First-principles data

DFT (r2SCAN) gives Mn2Ir5AlB2 (P4/mbm) a magnetic moment of 0.0 μ_B/atom.

r²SCAN shifted to the HSE06 gap gives Na3RhF7 (Cm) a calculated absorption onset energy minus bandgap of 0.10 eV, an absorption threshold for vertical transitions at α = 10 μm⁻¹ of 2.23 eV, an optical absorption coefficient for vertical transitions at a wavelength of 589 nm of 0.18 per μm and an ideal solar cell efficiency η (thickness L = 0.5 μm, direct absorption) of 10.7 %.

DD-PBE0 gives LaGeNbO6 (P-31c) a calculated direct band gap of 5.374 eV.

hybrid DFT (HSE06) gives a titanium monovacancy (V_Ti) in anatase titanium dioxide a net magnetic moment of the defect with charge -4 of 0 μ_B.

r²SCAN+U gives MgMn4O8 (R-3m) a Néel temperature TN of 100 K, a molecular-field ordering temperature of 211 K, a ΘCW of -73 K, a magnon bandwidth W of 55 meV, a highest magnon speed of 1.9 km/s and a slowest spin-wave velocity vsw of 0.37 km/s.

DFT (r2SCAN) gives the 237Np nuclear gamma resonance (NGR) spectrum of NpPO4 (P21/c) an isomer shift at Np nuclei (NpAl2 standard) of 37 mm/s.

r²SCAN+rVV10 gives Sr2Ca4Bi3F2 (I4/mmm) a first-neighbor distance r(Ca–F) of 2.46 Å, a first-neighbor distance r(Sr–F) of 2.68 Å and a first-neighbor distance r(Ca–Bi) of 3.19 Å.

DFT (r2SCAN) gives Ta2Co3Ni (R-3m) a ρ of 12.89 g cm⁻³, an E_hull (compound itself excluded from the hull) of 64 meV per atom, a cohesive energy Ec of 5.93 eV per atom and a density of states at the Fermi energy of 0.90 per eV per atom.

DFT (r2SCAN) gives Sr2CdPbTe4 (P2/m) an atomic volume of 35 A^3/atom.

PBE0 predicts that Y3Fe5O12 (Ia-3d) (remark: of the electrons alone, at long wavelengths) has an index of refraction of 2.14 and a n_max − n_min of 0.000. In experiments on it, the refractive index is 2.22 (single crystal, at 1153 nm).

r²SCAN+rVV10 predicts that BaInBi (P3m1) has a bulk modulus K of 32 GPa.

DFT-LDA predicts that Nb2MoIrO8 (Imm2) (remark: doubtful: it includes the strain energy of another functional's geometry) has a formation enthalpy of -2.4 eV per atom.